[DFT-PBE] Sc2MnBiO6 in R3 (remark: another spin order may be lower): magnetic moment per formula unit = 4.0 μB
[optB88-vdW] Li2EuGeS4 in I-42m: magnetic moment per formula unit = 6.99 μB
[DFT-r2SCAN] GeN in P6_3/mmc, no. 194: magnetic moment per formula unit = 0.00 μB
[r²SCAN+U] Sr8Y3Cu8CrNb4O32 in Cm, no. 8 (remark: the magnetic order is undecided): magnetic moment per formula unit = 3.00 μB
[r²SCAN+U] Ni2Cr2Ge2O9 in P-3c1, no. 165: magnetic moment per formula unit = 0.00 μB
[SCAN] FePdF6 in R-3, no. 148: magnetic moment per formula unit = 6.02 μB
[r²SCAN+U] RbMnGaF6 in P312, no. 149: magnetic moment per formula unit = 5.00 μB
[DFT-PBE] La2Al2SeS5 in Pmc2_1, no. 26: magnetic moment per formula unit = 0.00 μB
[r²SCAN+rVV10] MoWF10 in P-1, no. 2 (remark: another spin order may be lower): magnetic moment per formula unit = 2.00 μB
[HSE06+D3] TlOH in Pnma, no. 62: magnetic moment per formula unit = 0.00 μB
[rev-vdW-DF2] LiMg2SbP in P21: magnetic moment per formula unit = 0.00 μB
[r²SCAN+rVV10] Rb2PdS6 in I4/m: magnetic moment per formula unit = 0.00 μB
[DFT (LDA)] orthorhombic CuGeO3 (remark: in its own antiferromagnetic order): magnetic moment per formula unit = 0.00 μB
[DFT-HSE06] Th2(CN2)N2 in P-3m1, no. 164: magnetic moment per formula unit = 0.00 μB
[r²SCAN+U] MnSb4O6Cl2 in P212121: magnetic moment per formula unit = 2.50 μB
[DFT-r2SCAN] CaAs in P-62m: magnetic moment per formula unit = 0.00 μB
[DFT-r2SCAN] Sr2Ca2Ru5Os3As8 in P2, no. 3: magnetic moment per formula unit = 0.00 μB
[DFT-r2SCAN] Y6Co2Zn in Immm, no. 71: magnetic moment per formula unit = 0.00 μB
[r²SCAN+U] K3Ni2Cl7 in I4/mmm, no. 139: magnetic moment per formula unit = 0.00 μB
[DFT-PBE] Sc6Be7Si5 in P-62m, no. 189: magnetic moment per formula unit = 0.00 μB
[DFT-r2SCAN] CoGe in Pm-3m, no. 221: magnetic moment per formula unit = 0.92 μB
[DFT-r2SCAN] Y3CoSi4 in P-62c, no. 190 (remark: the magnetic order is undecided): magnetic moment per formula unit = 0.22 μB
[DFT-PBEsol] EuHCl in P4/nmm, no. 129: magnetic moment per formula unit = 7.00 μB
[DFT-r2SCAN] Al3Se2S2 in C2/m, no. 12: magnetic moment per formula unit = 0.00 μB
[DFT-r2SCAN] Cu5Mn4F18 in P2_1/c, no. 14 (remark: the magnetic order is undecided): magnetic moment per formula unit = 15.00 μB
[r²SCAN+U+rVV10] YFeO2(AsO4) in P-1, no. 2: magnetic moment per formula unit = 0.00 μB
[DFT-r2SCAN] Nb3Ge in P4/mmm, no. 123: magnetic moment per formula unit = 0.00 μB
[MN15-L] VSnSSe3 in Cm, no. 8 (remark: another spin order may be lower): magnetic moment per formula unit = 1.00 μB
[BLYP] BaIrPdO6 in P312, no. 149 (remark: other calculations of this phase find no net moment): magnetic moment per formula unit = 2.93 μB
[DFT-r2SCAN] Sr21Nd6O26 in I4/mmm, no. 139 (remark: 4f moments left out): magnetic moment per formula unit = 0.00 μB
[HSE06+D3] Hg3GeO2F6 in P-3m1: magnetic moment per formula unit = 0.00 μB
[DFT-PBEsol] ZrV3O8 in Cm (remark: another spin order may be lower): magnetic moment per formula unit = 3.0 μB